r²SCAN predicts that N substituting for Si at the type-A NiSi2(111)/Si(111) interface (1.95×10¹⁴/cm²) (remark: another sort of site lies lower; an idealized interface; this method failed its lab check) has a segregation energy relative to bulk silicon of -0.74 eV, a segregation energy E_seg from the NiSi2 interior of -1.29 eV, a ΔE for impurity transfer (bulk Si → bulk NiSi2) of 0.55 eV and an n-SBH shift relative to the undoped interface of -0.03 eV.
HSE gives interfacial Ga-site Mn in the InAs/GaSb(001) heterostructure (1.33×10¹⁴/cm²) a segregation energy E_seg from the GaSb interior of -0.02 eV.
r²SCAN gives Cu as an interstitial at the interface of C54-TiSi2(111) on Si(001) (1.12×10¹⁴ per cm²) (remark: another sort of site lies lower; an idealized interface; this method failed its lab check) a segregation energy relative to bulk silicon of -1.68 eV, a difference in dopant formation energy, interface minus bulk C54-TiSi2 of -1.71 eV, a ΔE_part (C54-TiSi2 − Si) of 0.02 eV and an n-SBH shift relative to the undoped interface of 0.09 eV.
r²SCAN predicts that O as an interstitial at the interface of NiSi(212) on Si(001) (0.56×10¹⁴ per cm²) (remark: another sort of site lies lower; the contact is strongly strained; an idealized interface; this method failed its lab check) has a segregation energy relative to bulk silicon of -0.82 eV and a segregation energy E_seg from the NiSi interior of -3.19 eV.
HSE predicts that the Si-on-Al or Si-on-Ga substitutional defect at the interface of Al0.25Ga0.75As on (001) GaAs (1.56×10¹⁴/cm²) has a segregation energy E_seg from the GaAs interior of 0.00 eV, a segregation energy E_seg from the Al0.25Ga0.75As interior of 0.00 eV and a partitioning energy (bulk Al0.25Ga0.75As minus bulk GaAs) of 0.00 eV.
r²SCAN predicts that interfacial Cl_i in Si0.5Ge0.5/Ge(001) (1.55×10¹⁴/cm²) (remark: the alloy is an ordered stand-in) has a segregation energy relative to bulk germanium of -0.18 eV, a segregation energy E_seg from the Si0.5Ge0.5 interior of 0.01 eV and a ΔE for impurity transfer (bulk Ge → bulk Si0.5Ge0.5) of -0.20 eV.
r²SCAN gives In in place of Ga at the interface of Pt(311) on GaN(10-10) (0.67×10¹⁴ per cm²) (remark: an idealized interface; this method failed its lab check on Si and Ge) a segregation energy E_seg from the GaN interior of -0.75 eV and an n-SBH shift relative to the undoped interface of 0.04 eV.
HSE gives C impurity on the Si site at the interface between C54-phase TiSi2(311) and Si(111) (1.3×10¹⁴/cm²) (remark: another sort of site lies lower; the contact is strongly strained; a lone dopant may differ; an idealized interface; the same calculation in r2SCAN failed its lab check) a segregation energy relative to bulk silicon of -0.83 eV, a difference in dopant formation energy, interface minus bulk C54-TiSi2 of -2.37 eV and a ΔE_part (C54-TiSi2 − Si) of 1.53 eV.
r²SCAN predicts that Co in place of Ni at the interface of NiSi(101) on Si(111) (1.95×10¹⁴ per cm²) (remark: an idealized interface; this method failed its lab check) has a segregation energy E_seg from the NiSi interior of -0.15 eV and an n-SBH shift relative to the undoped interface of 0.03 eV.
HSE predicts that substitutional Si on the Ga site at the Pd(001)/GaN(0001) interface (1.42×10¹⁴/cm²) (remark: the reference site may not be converged; a lone dopant may differ; an idealized interface; the same calculation in r2SCAN failed its lab check on Si and Ge) has a segregation energy E_seg from the GaN interior of -1.47 eV.
r²SCAN predicts that platinum substitution for titanium at the TiN(001)/Si(001) interface (0.67×10¹⁴/cm²) (remark: the contact is strongly strained; an idealized interface; this method failed its lab check) has a segregation energy E_seg from the TiN interior of -4.24 eV.